| crystal | symmetry | functional | remark | result |
|---|---|---|---|---|
| trigonal SnHg6K2 | P-3m1, trigonal | r2SCAN+rVV10 | - | total spin moment 0.00 μB/formula unit |
| orthorhombic Co2LaGeN | Cmcm, orthorhombic | r2SCAN | - | total spin moment 0.00 μB/formula unit |
| Co2Rh3PtNi2 | Cm | PBEsol | another spin order may be lower | magnetic moment per formula unit 6.44 μB |
| tetragonal AuRbBr2 | I4/mcm, tetragonal | r2SCAN | - | net magnetic moment 0.00 μB/formula unit |